* tetragonal CoMn3 (P-4m2): MACE-MPA-0 (machine-learned potential) unit cell volume (4 atoms) 43.42 Å³